[PBEsol] Ba3SrMg4Ag4 [Amm2]: volume of the conventional unit cell (24 atoms) = 707.4 Å³, volume per atom = 29.47 Å³
[PBE] RbNi4Sn6 [Fddd]: volume of the conventional unit cell = 1844 Å³, number of atoms in the cell = 88
[r2SCAN] Y5CN4 [I4/mmm]: volume of the conventional unit cell = 300.2 Å³, number of formula units Z = 2, volume per atom = 15.01 Å³
[PBEsol] PbGe4O9 [C2]: volume of the conventional unit cell (Z = 2) = 357.0 Å³, volume per atom = 12.75 Å³
[PET-OMat-S (machine-learned potential)] TaW2N3 [P-62m]: volume of the conventional unit cell (6 atoms) = 63.56 Å³, volume per atom = 10.59 Å³
[PBEsol] Lu2TlF7 [Cmmm]: volume of the conventional unit cell = 325.0 Å³, number of formula units Z = 2, volume per atom = 16.25 Å³
[r2SCAN] Ba6Sr3Pt [Cmcm]: volume of the conventional unit cell (Z = 4) = 2322 Å³
[N12] SrCa2In4O9 [R32]: volume of the conventional unit cell (hexagonal axes, Z = 3) = 664.7 Å³
[r2SCAN] ThBe2Sn2 [P-3m1]: volume of the conventional unit cell (Z = 1) = 107.7 Å³, volume per atom = 21.53 Å³
[MACE-MPA-0 (machine-learned potential)] ZrAgSn [P63mc]: volume of the conventional unit cell (Z = 2) = 128.2 Å³, volume per atom = 21.36 Å³
[LDA] indium antimonide [P-6m2]: volume of the conventional unit cell = 50.46 Å³, number of atoms in the cell = 2
[r2SCAN] Ti2Co3Zn [R-3m]: volume of the conventional unit cell (hexagonal axes) = 225.2 Å³, number of formula units Z = 3, volume per atom = 12.51 Å³
[PBEsol] Al3GaPAs3 [R3m]: volume of the conventional unit cell (hexagonal axes, 24 atoms) = 533.2 Å³, volume per atom = 22.22 Å³
[PBE] BaTeS [Cmcm]: volume of the conventional unit cell (Z = 4) = 408.0 Å³, volume per atom = 34.00 Å³
[r2SCAN] Y4NiSb4 [Immm]: volume of the conventional unit cell = 976.0 Å³, number of atoms in the cell = 36, volume per atom = 27.11 Å³
[PBEsol] ZrOsFeSn [P-43m]: volume of the conventional unit cell (Z = 4) = 251.7 Å³, volume per atom = 15.73 Å³
[r2SCAN+U] AgUF6 [R-3]: volume of the conventional unit cell (hexagonal axes) = 423.8 Å³, number of atoms in the cell = 24
[r2SCAN] La2Ga6Al [P-3m1]: volume of the conventional unit cell = 184.7 Å³, number of atoms in the cell = 9, volume per atom = 20.52 Å³
[r2SCAN] Li8Ca3MgF16 [P4mm]: volume of the conventional unit cell = 571.2 Å³, number of formula units Z = 2, volume per atom = 10.20 Å³
[r2SCAN] BaAgSeF [P4/nmm]: volume of the conventional unit cell (8 atoms) = 179.5 Å³
[r2SCAN] CsKAsP2 [Fmmm]: volume of the conventional unit cell (Z = 8) = 1366 Å³
[PBEsol] CaTlInBrCl3 [Cm]: volume of the conventional unit cell = 432.4 Å³, number of formula units Z = 2, volume per atom = 30.88 Å³
[BEEF-vdW] strontium nitrate [Pa-3]: volume of the conventional unit cell = 508.3 Å³, number of formula units Z = 4
[PET-MAD-S 1.6 (machine-learned potential)] Zn5HgS3Te3 [P3m1]: volume of the conventional unit cell (Z = 1) = 300.7 Å³
[r2SCAN] WMoB [Fmmm]: volume of the conventional unit cell (24 atoms) = 293.0 Å³
[SCAN+rVV10] Sr2TeBr2 [R-3m]: volume of the conventional unit cell (hexagonal axes, Z = 3) = 553.6 Å³
[LAK] Cd5S2Te3 [I-4m2]: volume of the conventional unit cell = 654.3 Å³, number of formula units Z = 2
[PBEsol] K8Na3LiP4 [Imm2]: volume of the conventional unit cell = 931.3 Å³, number of formula units Z = 2
[r2SCAN+U] Ba2NiIrO6 [I4/mmm]: volume of the conventional unit cell (80 atoms) = 1049 Å³, volume per atom = 13.11 Å³
[MACE-MPA-0 (machine-learned potential)] MgTi2Ga [I-4m2]: volume of the conventional unit cell = 139.9 Å³, number of formula units Z = 2
[r2SCAN] MoRu6Al5 [Immm]: volume of the conventional unit cell (24 atoms) = 324.5 Å³
[MACE-MPA-0 (machine-learned potential)] Zr3In [P63/mmc]: volume of the conventional unit cell (8 atoms) = 180.0 Å³